Computed values

Task: estimate the r²SCAN result for PbSr (space group Cmcm, #63).
Answer: calculated band gap with spin-orbit coupling 0.00 eV

Task: estimate the r²SCAN result for WNbTa2 (space group P4/mmm, #123).
Answer: calculated band gap with spin-orbit coupling 0.00 eV